DFT results

Task: estimate the r²SCAN result for NiIr<sub>6</sub>Ga<sub>5</sub> (space group Immm).
Answer: energy above hull 0.0 meV/atom, cohesive energy 5.51 eV/atom, states at Fermi level 0.31 per eV per atom, unenhanced Sommerfeld coefficient 8.8 mJ/(mol K²), density 15.87 g/cm³ and formation energy with spin-orbit coupling -0.357 eV/atom

Q: What does r²SCAN give for Pd<sub>13</sub>As<sub>2</sub> (space group P-1)?
A: The energy above hull is 40 meV/atom, the cohesive energy is 4.11 eV/atom, the states at Fermi level is 0.59 per eV per atom, the unenhanced Sommerfeld coefficient is 20.8 mJ/(mol K²) and the density is 11.19 g/cm³.